First-principles data

## Heusler Ru₂TiSn, conduction electrons
r2SCAN + SOC results
remark: The undoped crystal's own electrons and holes change the coefficient by 10 μV/K or more up to 10¹⁹ per cm³ at 300 K, up to 10²⁰ at 600 K and up to 10²¹ at 900 K, and the second set's often at heavier doping and lower temperature too. Those values, of which some even have their sign reversed, hang on the gap, and on giving electrons and holes the same relaxation time. HSE06 gives these bands a gap of 0.66 eV
Seebeck coefficient at 600 K and a carrier concentration of 1e+18 cm⁻³: 88 μV K⁻¹
Seebeck coefficient at 600 K and a carrier concentration of 1e+19 cm⁻³: 69 μV K⁻¹
Seebeck coefficient at 600 K and a carrier concentration of 1e+20 cm⁻³: -155 μV K⁻¹
Seebeck coefficient at 600 K and a carrier concentration of 1e+21 cm⁻³: -202 μV K⁻¹

## BaPt₄Zn₉ [I4/mcm]
r2SCAN meta-GGA results
mean atoms-in-molecules (AIM) basin volume for Ba: 24.5 Å^3
mean atoms-in-molecules (AIM) basin volume for Pt: 22.2 Å^3
mean atoms-in-molecules (AIM) basin volume for Zn: 13.0 Å^3

## HfI₄ [C2/c], Te_I, on the 8f position with (x, y, z) = (0.17, 0.12, 0.37)
r2SCAN+rVV10 with HSE06 band edges results
0–0 transition energy for electron capture starting from charge state 0: 1.60 eV
lattice reorganization energy λ (e⁻ capture, initial q = 0): 0.55 eV
mean phonon energy Eph for capture of an electron by the 0 charge state: 15 meV
lower bound on the Huang–Rhys factor S for electron capture in charge state 0: 37.3
classical electron capture barrier for charge state 0: 0.51 eV
emission peak energy for radiative electron capture in charge state 0: 1.05 eV

## wurtzite GaAs [P6₃mc]
r2SCAN meta-GGA results
heat of formation: -0.4 eV per atom
experimental value: GaAs (F-43m): formation enthalpy = -71 kJ/mol (298 K)

## La₄SbAsTe₂ [P2/m]
r2SCAN+rVV10 results
shear modulus: 33.6 GPa
Young modulus: 85.3 GPa
Poisson's ratio σ: 0.27
theoretical density: 6.34 g/cm^3
modulus of hydrostatic compression: 61.6 GPa
Ranganathan–Ostoja-Starzewski anisotropy index: 2.0

## ThSiTe [I4/mmm]
r2SCAN+rVV10 results
electric field gradient Vzz at Te: -0.85 ×10²¹ V/m²
electric field gradient asymmetry η at the tellurium nucleus: 0.00

## Ba(PF₆)₂ [P-4m2]
r2SCAN+rVV10 results
5p-projected electron count per Ba site in the occupied bands: 6.0
Ba 5p-band center vs. VBM (occupied states): -8.68 eV
3p-projected electron count per P site in the occupied bands: 0.8
P 3p-band center vs. VBM (occupied states): -5.22 eV
2p-projected electron count per F site in the occupied bands: 5.6
F 2p-band center vs. VBM (occupied states): -2.15 eV

## ZnSiAsP [Cc], As vacancy
DD-RSH-CAM results
transition level ε(1+/0) measured from the VBM: 0.71 eV
transition level ε(1+/0) measured down from the CBM: 1.13 eV
transition level ε(0/1-) measured from the VBM: 1.06 eV
transition level ε(0/1-) measured down from the CBM: 0.77 eV

## Be₂SnSiAs₄ [I-4], v_Be, 2c site at fractional coordinates (0, 0.5, 0.25), growth optimized for forming this defect
r2SCAN with HSE06 band edges results
remark: further charges may be stable
formation energy (charge +2, Fermi level at VBM): 1.91 eV
formation energy (charge +1, Fermi level at VBM): 2.03 eV
formation energy (charge 0, Fermi level at VBM): 2.01 eV
formation energy (charge -1, Fermi level at VBM): 2.43 eV
formation energy (charge -2, Fermi level at VBM): 2.77 eV

## Ba₂La₃NdCu₂O₁₀ [Amm2]
HSE06 hybrid DFT results
remark: 4f levels left out
computed electronic band gap: 3.6 eV

## BiAsN [Cm]
HSE06 hybrid DFT results
computed electronic band gap: 0.6 eV

## K3Na2SnBi3 [Ibca]
r2SCAN+rVV10 shifted to the HSE06 gap results
computed absorption threshold measured from the band-gap energy: 0.06 eV
direct absorption onset at α = 10 μm⁻¹: 1.12 eV
α_dir(589 nm): 19 per μm
ideal solar cell efficiency for a 0.5 μm thick absorber with direct absorption only: 12.4 %

## Cs2RbGaBr4 [Imma]
r2SCAN+rVV10 results
E above hull: 117 meV/atom
atomization energy per atom: 3.01 eV per atom
theoretical density: 3.79 g/cm^3

## SrSn₂Cl₆·5H₂O [C2/c], In_Sn
r2SCAN+rVV10 with HSE06 band edges results
0–0 transition energy for electron capture starting from charge state 0: 2.90 eV
lattice reorganization energy λ (e⁻ capture, initial q = 0): 1.39 eV
mean phonon energy Eph for capture of an electron by the 0 charge state: 40 meV
lower bound on the Huang–Rhys factor S for electron capture in charge state 0: 34.8
classical electron capture barrier for charge state 0: 0.41 eV
emission peak energy for radiative electron capture in charge state 0: 1.51 eV

## CrRh₂Se₄ [C2/m]
r2SCAN meta-GGA results
elastic stiffness C44: 51.8 GPa
elastic stiffness C55: 42.6 GPa
elastic stiffness C66: 37.9 GPa
elastic stiffness C15: -21.5 GPa
elastic stiffness C25: 1.3 GPa
elastic stiffness C35: -5.2 GPa

## tetragonal InGaP₂ (100) [zincblende (110)]/cubic NaBr (100) interface
r2SCAN+rVV10 with HSE06 band edges results
hole barrier from InGaP₂ into NaBr: 1.91 eV
electron barrier from NaBr into InGaP₂: -1.65 eV

## Ta₄SnC₂P [P-6m2]
MACE-MPA-0 (machine-learned potential) results
bulk modulus B0: 220 GPa

## YRu₂Si₂ [I4/mmm]
r2SCAN meta-GGA results
nearest-neighbour Ru–Si distance: 2.36 angstrom
nearest-neighbour Y–Ru distance: 3.17 angstrom

## Rb3Hg4Bi2 [C2/m], (201) surface
r2SCAN+rVV10 results
remark: perhaps lowered by a distortion
surface energy: 0.4 J/m^2

## BaYPdSe3 [P21/m]
r2SCAN+rVV10 results
product of resistivity and electron mean free path along the least favourable axis: 994 ×10⁻¹⁶ Ω m²

## Tl₂NbBr₂Cl₄ [C2/m]
HSE06 hybrid DFT results
largest sphere-integrated Nb moment magnitude: 0.62 μ_B

## RbHoO₂ [R-3m]
r2SCAN shifted to the HSE06 gap results
refractive index for 589 nm light polarised normal to the c axis: 1.87
refractive index along the c axis at 589 nm: 1.81

## ScHf₂Zr₃N₆ [C2/m]
r2SCAN meta-GGA results
V/N: 12 A^3/atom

## TaCoB(210) [Pnma]
r2SCAN meta-GGA results
surface energy: 3.1 J/m^2

## BaGe2O3 [Imma]
DFT (PBEsol) results
softest optical mode frequency at q = 0 (negative if unstable): 44.08 1/cm
average electronic part of the relative permittivity: 5.170
n∞ (orientational average): 2.274

## Pt₂NiGa [P4/mmm], shear strain of +6.75% between the [001] and [100] directions
DFT (PBEsol) results
remark: without LO-TO splitting
maximum zone-center phonon frequency (no LO-TO splitting): 258 1/cm

## CrB-type VB [Cmcm], -2.25% uniaxial deformation along [100]
DFT (PBEsol) results
computed electronic band gap: 0.0 eV
experimental value: unstrained VB (Cmcm): band gap = 0 eV (metallic, no gap)

## Cs2CaF4 [I4/mmm]
r2SCAN shifted to the HSE06 gap results
direct absorption onset at α = 1 μm⁻¹: 8.37 eV
computed absorption threshold measured from the band-gap energy: 0.18 eV
direct absorption onset at α = 10 μm⁻¹: 9.15 eV
α_dir(589 nm): 0.00 per μm
ideal solar cell efficiency for a 0.5 μm thick absorber with direct absorption only: 0.0 %

## Rb₂KCaF₅ [P4/mmm]
r2SCAN meta-GGA results
computed electronic band gap: 6.1 eV

## BaGeTeO₆ [P-6c2]
r2SCAN meta-GGA results
position of the strongest infrared absorption band: 524 1/cm
IIR of the strongest band: 2150 km/mol
IR intensity summed over all modes: 5378 km/mol
ωLO,max: 734 1/cm

## cubic CaF₂ (110)/cubic K₃OI (110) interface
r2SCAN+rVV10 with HSE06 band edges results
hole barrier from CaF₂ into K₃OI: -6.37 eV
electron barrier from K₃OI into CaF₂: 0.772 eV

## IrV2O6 [P42/mnm]
r2SCAN+U results
V/N: 10 A^3/atom